Simulation summary

VNiGe (P-6m2); LDA; cell volume: 36.43 Å³; number of atoms in the cell: 3; volume per atom: 12.14 Å³